DFT results

crystal	symmetry	case	method	remark	net magnetic moment μ [μ_B/atom]
LiBiO2	P4/nmm	-	vdW-DF3-opt2	-	0.0
Ba4Fe	Pm-3m	-	WC	-	0.4
Fe2Pt3Pd2	C2/m	magnetic ordering: 120° spiral	AM05	-	0.0
Lu5Se6S2	P4332	-	r2SCAN meta-GGA	-	0.0
Fe13Si2	C2/m	-	HSEsol	-	2.3
LiCu2S2	I-42d	-	r2SCAN meta-GGA	-	0.0
InGe3N3	P-3	-	r2SCAN meta-GGA	-	0.0
KBa2V2F11	C2/m	-	r2SCAN+U	-	0.0
CrPtPdNi	P2/m	+1.6% biaxial strain in the (010) plane, other dimensions held	DFT (PBEsol)	-	0.0
Mn6Si2B	P-62m	-	r2SCAN meta-GGA	-	2.0
Sc2SbS5	P-3m1	-	r2SCAN+rVV10	-	0.0
TiTa2O7	I-4m2	-	r2SCAN+rVV10	-	0.0
Cs3LiCu2MgTe4	C2/m	-	r2SCAN+rVV10	-	0.0
Tl11CuPa4F32	C2	-	PBE0	-	0.0
Mo2Fe3Ni4	C2/m	-	r2SCAN meta-GGA	doubtful	0.8
Co3CuAl2	P3m1	(11-20) surface, 5.2 Å film	r2SCAN meta-GGA	-	0.8